Simulation summary

Compound  Space group  Theory  Result
Ce2AuP2O  P-1  r2SCAN  unit-cell volume 245.6 Å³; number of formula units Z 2
CaCoNiGe2  I-4m2  r2SCAN  cell volume (10 atoms) 163.5 Å³
Mn$_{2}$CoNi$_{4}$  Imm2  MACE-MPA-0 (machine-learned potential)  cell volume 160.2 Å³; number of formula units Z 2
HfTi3B8  P6/mmm  LDA  conventional cell volume 102.9 Å³; number of atoms in the cell 12
rock salt niobium carbide  Fm$\bar{3}$m  r2SCAN  conventional cell volume 89.74 Å³; number of atoms in the cell 8; volume per atom 11.22 Å³
Lu$_{3}$TaO$_{7}$  C222$_{1}$  r2SCAN  unit cell volume 561.0 Å³; number of formula units Z 4
Na$_{3}$NbO$_{4}$ (sodium orthoniobate)  C2/m  r2SCAN  unit cell volume 188.2 Å³; number of atoms in the cell 16; volume per atom 11.76 Å³
Hf$_{3}$V$_{2}$Te$_{10}$  P$\bar{3}$m1  PBE+D3(BJ)  volume of the unit cell 395.6 Å³; number of formula units Z 1
Ni$_{6}$BSn$_{2}$  Fm$\bar{3}$m  r2SCAN  unit cell volume (Z = 4) 430.4 Å³
ordered ZnS$_{0.5}$Se$_{0.5}$  R3m  Stillinger-Weber (force field)  unit cell volume (hexagonal axes) 257.1 Å³; number of atoms in the cell 12
B1-MoN  Fm-3m  MS2  volume of the unit cell (Z = 4) 80.66 Å³; volume per atom 10.08 Å³
LiCaCuSiS$_{4}$  Pc  r2SCAN  conventional cell volume (16 atoms) 324.6 Å³